Simulation summary

Crystal	Space group	Method	Fermi-level DOS projected onto Ni 3d orbitals (per eV per Ni atom)	Fermi-level DOS projected onto Sn 5s orbitals (per eV per Sn atom)	Fermi-level DOS projected onto Sn 5p orbitals (per eV per Sn atom)
MgNi4Sn6	I-42m	DFT-r2SCAN	0.44	0.12	0.29